Formula & Theory & Remark & Result \\
\hline
wurtzite-stannite Cu2CdSiSe4 (010) deposited on α-CaF2 (111) & r2SCAN+rVV10 with HSE06 band edges & - & Ev(Cu2CdSiSe4) - Ev(CaF2) 4.61 eV; Ec(Cu2CdSiSe4) - Ec(CaF2) -3.31 eV \\
F-43m CdSe(110) on I-42d CuAlTe2(110), fit 4 & hybrid DFT (HSE06) & this method missed its lab check & Ev(CdSe) - Ev(CuAlTe2) -0.87 eV; Ec(CdSe) - Ec(CuAlTe2) -1.59 eV \\